Calculated properties

crystal, symmetry, case, theory, remark, result
CuBC4N4, P-43m, "+2.4% biaxial strain in the (111) plane, other dimensions held", N12, -, E_strain 6.161 meV per atom; direction-averaged in-plane stress σip (positive for tension) 2.846 GPa
In₂ZrSe₃, P2₁/m, -, HSEsol, -, E_f -0.93 eV per atom
SiO₂(001) (P4₁2₁2) on rhombohedral AlF₃(011̄2), -, -, r2SCAN+rVV10, -, shortest interatomic distance across the interface 1.67 Å; interface dipole potential -0.72 eV
Pb₂WO₅, C2/m, -, r2SCAN shifted to the HSE06 gap, -, photon energy at which the direct absorption coefficient reaches 1 μm⁻¹ 4.32 eV; calculated optical absorption onset relative to Eg 0.33 eV; photon energy at which the direct absorption coefficient reaches 10 μm⁻¹ 4.92 eV; 589 nm absorption coefficient due to k-conserving transitions 0.00 per μm; ideal solar cell efficiency for a 0.5 μm thick absorber with direct absorption only 0.0 %
PbSi₃CGe₃, Amm2, keeping the SnSi₃CGe₃ lattice, HSE06, -, electronic density of states near the Fermi level (within about 0.2 eV) 0.210 states/eV per atom
UBr₂F, R3m, -, r2SCAN+rVV10, -, E_f -2.53 eV per atom
FrLuPo₂, R3̄m, -, r2SCAN+rVV10, -, average electron effective mass 0.38 mₑ
"a-SiMgBOxNy (Si:Mg:B = 72:23:5, O:N = 36:64)", -, -, r2SCAN+rVV10, a learned potential made the glass, mass density ρm 2.893 g/cm3; elastic modulus 182 GPa; mean cation coordination number 4.13; average bond length d_avg 1.809 Å; formation energy per atom -1.71 eV per atom